Calculated properties

MoTeO6 [No. 148] | r²SCAN | electric field gradient Vzz at Mo: -1.54 ×10²¹ V/m² | EFG asymmetry parameter η at the Mo site: 0.00 | Mo quadrupolar coupling magnitude: 0.817 MHz | highest ν_NQR(Mo): 0.245 MHz | electric field gradient Vzz at Te: -1.36 ×10²¹ V/m² | EFG asymmetry parameter η at the Te site: 0.00
LaIrSb2 [Cmmm] | r2SCAN+rVV10 | electric field gradient Vzz at Sb: 27.1 ×10²¹ V/m² | EFG asymmetry parameter η at the Sb site: 0.30
Fe3P [No. 82] | r²SCAN | electric field gradient Vzz at P: 2.30 ×10²¹ V/m² | EFG asymmetry parameter η at the P site: 0.42
Ga2Au2Y [No. 139] | r²SCAN | electric field gradient Vzz at Y: 7.51 ×10²¹ V/m² | EFG asymmetry parameter η at the Y site: 0.00 | electric field gradient Vzz at Ga: -3.72 ×10²¹ V/m² | EFG asymmetry parameter η at the Ga site: 0.00 | Ga quadrupolar coupling magnitude: 15.4 MHz | highest ν_NQR(Ga): 7.69 MHz
Li2KSbCl6 [No. 148] | r2SCAN+rVV10 | electric field gradient Vzz at K: -1.51 ×10²¹ V/m² | EFG asymmetry parameter η at the K site: 0.00 | K quadrupolar coupling magnitude: 2.21 MHz | highest ν_NQR(K): 1.10 MHz | electric field gradient Vzz at Li: 0.00 ×10²¹ V/m² | electric field gradient Vzz at Sb: 0.97 ×10²¹ V/m²
In3Pd2IrY3 [No. 189] | r²SCAN | electric field gradient Vzz at In: 2.36 ×10²¹ V/m² | EFG asymmetry parameter η at the In site: 0.26 | In quadrupolar coupling magnitude: 44.1 MHz | highest ν_NQR(In): 7.30 MHz
YAgKCl5 [No. 15] | r2SCAN+rVV10 | electric field gradient Vzz at Y: -4.03 ×10²¹ V/m² | EFG asymmetry parameter η at the Y site: 0.96
YAm4N5 [I4/m] | r²SCAN | electric field gradient Vzz at Y: 0.55 ×10²¹ V/m² | EFG asymmetry parameter η at the Y site: 0.00
PtNi2LaB [No. 74] | r²SCAN | electric field gradient Vzz at La: -5.80 ×10²¹ V/m² | La quadrupolar coupling magnitude: 28.9 MHz | highest ν_NQR(La): 6.19 MHz | electric field gradient Vzz at Ni: -3.82 ×10²¹ V/m² | EFG asymmetry parameter η at the Ni site: 0.85
ordered Rb0.5Na0.5Li3SiO4 [No. 12] | r²SCAN | electric field gradient Vzz at Rb: 2.42 ×10²¹ V/m² | EFG asymmetry parameter η at the Rb site: 0.45 | Rb quadrupolar coupling magnitude: 7.80 MHz | highest ν_NQR(Rb): 4.03 MHz | electric field gradient Vzz at Na: -0.23 ×10²¹ V/m² | EFG asymmetry parameter η at the Na site: 0.14
C28H26CuN4O6 [P-1] | r2SCAN+rVV10 | electric field gradient Vzz at Cu: -2.77 ×10²¹ V/m² | EFG asymmetry parameter η at the Cu site: 0.76 | Cu quadrupolar coupling magnitude: 14.7 MHz | highest ν_NQR(Cu): 8.03 MHz
WFeBa2O6 [No. 71] | r2SCAN+U | electric field gradient Vzz at W: -3.14 ×10²¹ V/m² | EFG asymmetry parameter η at the W site: 0.38